Calculated properties

* Ta2WMo3 [Amm2]: r2SCAN meta-GGA volume of the conventional unit cell 196.1 Å³, number of formula units Z 2
* F₁₈NbTa₂Zn₃ [Immm]: r2SCAN meta-GGA volume of the conventional unit cell (Z = 2) 766.8 Å³
* CrFe₂Si₃ [Cmmm]: r2SCAN meta-GGA volume of the conventional unit cell 163.5 Å³, number of formula units Z 2
* Er3NiSi3 [C2/m]: r2SCAN meta-GGA volume of the conventional unit cell 530.6 Å³, number of formula units Z 4, volume per atom 18.95 Å³
* MgO₂ [P4₂/mnm]: DFT (PBE) volume of the conventional unit cell (Z = 2) 70.75 Å³
* CInW₂ [P6₃/mmc]: MS-PBEl volume of the conventional unit cell (Z = 2) 116.6 Å³, volume per atom 14.57 Å³
* Bi₃Cs₄N₄Sb [Cm]: r2SCAN meta-GGA volume of the conventional unit cell 905.5 Å³, number of atoms in the cell 24, volume per atom 37.73 Å³
* Cs3FeSe3 [P-1]: r2SCAN+rVV10 volume of the conventional unit cell (Z = 2) 517.7 Å³
* BaBeO₄Ti [P6₃]: r2SCAN meta-GGA volume of the conventional unit cell (Z = 2) 202.2 Å³, volume per atom 14.44 Å³
* Ca₂CuP₂Pd [P6̄m2]: SCAN volume of the conventional unit cell (Z = 1) 114.2 Å³
* Co₂HfSi₂W [Pmc2₁]: DFT (PBE) volume of the conventional unit cell 161.1 Å³, number of atoms in the cell 12
* As₅Cr₆P [R32]: DFT (PBEsol) volume of the conventional unit cell (hexagonal axes) 538.7 Å³, number of atoms in the cell 36, volume per atom 14.96 Å³
* In₂N₄ScY [I4̄m2]: r2SCAN meta-GGA volume of the conventional unit cell 207.0 Å³, number of atoms in the cell 16
* CuLuO₃ [Pnma]: r2SCAN+U+rVV10 volume of the conventional unit cell 214.4 Å³, number of formula units Z 4
* MgRuSn [Imma]: r2SCAN meta-GGA volume of the conventional unit cell (12 atoms) 241.6 Å³, volume per atom 20.13 Å³
* GaNTi₂ [P6₃/mmc]: r2SCAN meta-GGA volume of the conventional unit cell 103.1 Å³, number of formula units Z 2